Calculated properties

Q: What does r2SCAN give for WCo3Ni4 (No. 139)?
A: The CIELAB lightness L* is 85, the CIELAB a* (+ red, − green) is 1, the CIELAB b* is 1 and the C* value in CIELAB color space is 2.

Q: What does r2SCAN give for Ge4SiO4TeSe5 (P-4)?
A: The modulus of rigidity is 10 GPa and the Young modulus is 24 GPa.

Task: estimate the PBEsol result for Ga4NAs3 (No. 38).
Answer: softest optical mode frequency at q = 0 (negative if unstable) 52.28 1/cm

Task: estimate the r2SCAN with HSE06 band edges result for Te vacancy in BaSrAg2Te2F2 (P4mm) (site 1a at 0 0 0.81) (remark: further charges may be stable).
Answer: FWHM at 300 K of the luminescence from electron capture by a centre of charge +2 0.55 eV